Calculated properties

monoclinic GaAl2N3 [Cm, No. 8], nitrogen vacancy, site 2a at 0.85 0 0.82, in the growth that favours it most
functional: r²SCAN with HSE06 band edges
remark: further charges may be stable
defect formation energy ΔH_D,q (q = +3, E_F = E_V): -1.64 eV
defect formation energy ΔH_D,q (q = +2, E_F = E_V): -1.01 eV
defect formation energy ΔH_D,q (q = +1, E_F = E_V): -0.38 eV
defect formation energy ΔH_D,q (q = 0, E_F = E_V): 3.18 eV
defect formation energy ΔH_D,q (q = -1, E_F = E_V): 7.11 eV
defect formation energy ΔH_D,q (q = -2, E_F = E_V): 12.16 eV